Calculated properties

* ordered Hf₀.₅Zr₀.₅O₂ [Pc], Al–La defect pair (Al(Zr)–La(Hf)), compositionally ordered alloy: PBE0 (remark: the host may rearrange around Al_Zr–La_Hf(+1); the host may rearrange around La_Hf(+1)) binding energy (positive if they attract) (Al_Zr(0) + La_Hf(+1) → Al_Zr–La_Hf(+1)) 1.42 eV